compound & symmetry & theory & result \\
\hline
BaPbF$_{6}$ & R-3 & r2SCAN & single-crystal elastic constant C11 80.7 GPa; single-crystal elastic constant C12 23.8 GPa; single-crystal elastic constant C13 15.3 GPa; single-crystal elastic constant C33 114 GPa; single-crystal elastic constant C44 15.4 GPa; single-crystal elastic constant C14 -5.4 GPa \\
Ba$_{2}$Ni$_{2}$Au & Immm & r2SCAN & barium electric field gradient (V$_{zz}$) -5.89 ×10²¹ V/m²; electric field gradient asymmetry η at the barium nucleus 0.94; Ba NQCC (absolute value) 33.6 MHz; highest ν$_{NQR}$(Ba) 19.1 MHz; nickel electric field gradient (V$_{zz}$) 4.60 ×10²¹ V/m²; electric field gradient asymmetry η at the nickel nucleus 0.57 \\